Hf3N3SeCl (space group No. 160)
functional: r²SCAN+rVV10
magnetic moment: 0.00 μB/formula unit

Th3N4 (space group No. 166)
functional: DFT-r2SCAN
net magnetic moment: 0.00 μB/formula unit

IrSeBr (space group No. 12)
functional: r²SCAN+D4
total spin moment: 0.00 μB per formula unit

Fe6SnPb2Si3 (space group No. 156)
functional: r²SCAN+rVV10
remark: another spin order may be lower
total magnetic moment: 11.97 μB/formula unit